DFT results

r2SCAN+rVV10 predicts that a randomly mixed alloy of MoSe1.857O0.143 in R3m has a mean nearest neighbour distances (Mo–Se) of 2.53 Å and a mean nearest neighbour distances (Mo–O) of 2.06 Å. r2SCAN gives a randomly mixed alloy of Pt0.5Rh0.5 in Fm-3m a mean nearest neighbour distances (Pt–Pt) of 2.76 Å, a mean nearest neighbour distances (Pt–Rh) of 2.74 Å and a mean nearest neighbour distances (Rh–Rh) of 2.72 Å. r2SCAN+rVV10 gives a randomly mixed alloy of Ge0.625Fe0.375Se2 in I-42d a mean nearest neighbour distances (Ge–Se) of 2.37 Å and a mean nearest neighbour distances (Fe–Se) of 2.33 Å. r2SCAN+rVV10 predicts that a randomly mixed alloy of AgIn0.25Ga0.75Se2 in I-42d has a mean nearest neighbour distances (In–Se) of 2.59 Å and a mean nearest neighbour distances (Ga–Se) of 2.42 Å. r2SCAN predicts that a randomly mixed alloy of ZnSe0.927O0.073 in F-43m has a mean nearest neighbour distances (Zn–Se) of 2.45 Å and a mean nearest neighbour distances (Zn–O) of 2.06 Å. r2SCAN predicts that a randomly mixed alloy of Ni1.5Ag1.5Pt in Pm-3m has a mean nearest neighbour distances (Ni–Ni) of 2.66 Å, a mean nearest neighbour distances (Ni–Ag) of 2.76 Å, a mean nearest neighbour distances (Ni–Pt) of 2.68 Å, a mean nearest neighbour distances (Ag–Ag) of 2.77 Å and a mean nearest neighbour distances (Ag–Pt) of 2.79 Å. r2SCAN gives a randomly mixed alloy of Ta0.5V0.5 in Im-3m a mean nearest neighbour distances (Ta–Ta) of 2.81 Å, a mean nearest neighbour distances (Ta–V) of 2.74 Å and a mean nearest neighbour distances (V–V) of 2.67 Å.